compound; symmetry; functional; result
Sr(OH)2·H2O; Pm; r²SCAN+rVV10; "conventional cell volume 75.84 Å³; number of atoms in the cell 8"
Cs3NiO3; No. 63; DFT (r2SCAN); unit-cell volume (28 atoms) 700.0 Å³
KBa2BiO; No. 12; DFT (PBEsol); "unit cell volume (Z = 2) 303.6 Å³; volume per atom 30.36 Å³"
In3GaB2Sb6; P3m1; DFT (PBEsol); "unit-cell volume 332.0 Å³; number of atoms in the cell 12; volume per atom 27.67 Å³"
SiGe; No. 38; DFT (PBE); "unit-cell volume 353.5 Å³; number of formula units Z 8"
Y4Se7; P-42m; r²SCAN+rVV10; "unit cell volume (11 atoms) 262.0 Å³; volume per atom 23.82 Å³"
GaAlSbAs; No. 25; DFT (LDA); "conventional cell volume 101.3 Å³; number of formula units Z 1"
In4Se3S; P-6m2; PET-MAD-S 1.6+D3(BJ) (machine-learned potential); unit-cell volume (16 atoms) 455.1 Å³
AgAlTeSe; No. 24; HSEsol; "volume of the unit cell 429.0 Å³; number of formula units Z 4"
Mg2Zn3SeTe4; R3m; PET-OMAD-S+D3(BJ) (machine-learned potential); unit cell volume (hexagonal axes, 30 atoms) 827.5 Å³
BaSiB2Te6; No. 1; HSEsol; "cell volume 280.4 Å³; number of atoms in the cell 10"
Cu3WAs2; No. 115; DFT (PBEsol); conventional cell volume (6 atoms) 86.42 Å³
rock-salt silver monobromide; -; PBE+D4; "unit cell volume 189.3 Å³; number of formula units Z 4"
Mg3BiAs2P; No. 186; r²SCAN+rVV10; "cell volume 335.0 Å³; number of atoms in the cell 14"
HfTiGe2; Pmmn; PET-OMat-S (machine-learned potential); unit cell volume (8 atoms) 140.6 Å³
BiHg2I2; No. 14; r²SCAN+rVV10; unit cell volume (20 atoms) 748.6 Å³